{"formula": "AlIn₂NP₂", "sg": "Imm2, no. 44", "xc": "HSE06", "conventional cell volume [Å³]": 236.0, "number of formula units Z": 2}
{"formula": "La2Pd2In", "sg": "P4/mbm", "xc": "r2SCAN", "conventional cell volume (Z = 2) [Å³]": 248.6}